Task: estimate the MACE-MPA-0 (machine-learned potential) result for Tl2O6BrCl (space group R3m).
Answer: elastic stiffness constant C44 6.24 GPa, Poisson's ratio (Hill) 0.322, speed of sound (longitudinal, polycrystalline) 2.302 km/s, polycrystalline transverse sound velocity 1.180 km/s and θD from elastic constants 144.9 K

Task: estimate the HSE06 + SOC result for holes in the valence band of ordered Ga0.5Al0.5P (space group R3m).
Answer: peak thermoelectric power factor per relaxation time at 300 K 17 ×10¹⁰ W/(m K² s), peak thermoelectric power factor per relaxation time at 600 K 49 ×10¹⁰ W/(m K² s) and peak thermoelectric power factor per relaxation time at 900 K 86 ×10¹⁰ W/(m K² s)